DFT results

Task: estimate the AM05+U result for cubic Cs2SrZnBr6 (Fm-3m).
Answer: unit cell volume 1390 Å³ and number of formula units Z 4

Task: estimate the r²SCAN+rVV10 result for Pb2Mg5Se7 (R-3m).
Answer: unit cell volume (hexagonal axes, Z = 3) 953.8 Å³

Task: estimate the DFT-r2SCAN result for cubic ScNi4Zn (F-43m).
Answer: volume of the unit cell 298.9 Å³ and number of atoms in the cell 24

Q: What does DFT (LDA) give for orthorhombic Al3GaSb2As2 (Cmm2)?
A: The volume of the conventional unit cell is 402.8 Å³ and the number of atoms in the cell is 16.

Task: estimate the DFT-PBEsol result for tetragonal In3GaSe4 (I-42m).
Answer: conventional cell volume 408.8 Å³, number of formula units Z 2 and volume per atom 25.55 Å³

Task: estimate the DFT-PBE result for Hf5C2N3 (R-3m).
Answer: unit-cell volume (hexagonal axes, Z = 3) 362.6 Å³

Q: What does DFT-r2SCAN give for tetragonal Fe3GaIn2 (P4/mmm) (remark: doubtful: it relaxed to a cell whose proportions differ from the given one's by over 8%)?
A: The unit cell volume is 92.34 Å³ and the number of formula units Z is 1.

Task: estimate the PET-MAD-S 1.6+D3(BJ) (machine-learned potential) result for orthorhombic CuZnCl3 (Cmc21).
Answer: conventional cell volume (20 atoms) 427.0 Å³

Task: estimate the PET-MAD-S 1.6 (machine-learned potential) result for rhombohedral Li3SI (R3).
Answer: unit cell volume (hexagonal axes, Z = 3) 318.5 Å³

Q: What does r²SCAN+U+rVV10 give for SrCdMn2Cl8 (P2/m)?
A: The unit-cell volume (12 atoms) is 298.6 Å³.

Q: What does MACE-MPA-0+D3(BJ) (machine-learned potential) give for tetragonal Cs2O8IBr (I-4m2)?
A: The cell volume is 533.9 Å³ and the number of formula units Z is 2.

Task: estimate the GFN1-xTB (tight binding) result for tetragonal PbSi4Ge5 (I-4m2).
Answer: conventional cell volume (Z = 2) 494.5 Å³

Q: What does DFT-PBEsol give for NbFeSb (F-43m)?
A: The volume of the unit cell is 204.1 Å³, the number of atoms in the cell is 12 and the volume per atom is 17.01 Å³.

Task: estimate the rev-vdW-DF2 result for pyrochlore La2Hf2O7 (Fd-3m).
Answer: cell volume 1250 Å³ and number of atoms in the cell 88

Q: What does r²SCAN+D3(BJ)-ATM give for SrAu2Zn (R-3m)?
A: The unit cell volume (hexagonal axes, Z = 3) is 276.9 Å³.

Q: What does r²SCAN+rVV10 give for cubic Rb3HTe (Pm-3m)?
A: The unit cell volume (5 atoms) is 170.3 Å³.